1. Ce₂RaTe₃ (P3̄m1): r²SCAN+rVV10 energy above the ground-state hull 32 meV per atom, energy of cohesion 4.73 eV/atom, D(E_F) 0.93 per eV per atom, bare Sommerfeld coefficient 13.20 mJ/(mol K²), crystallographic density D_x 6.68 g/cm3, formation energy with SOC -1.746 eV/atom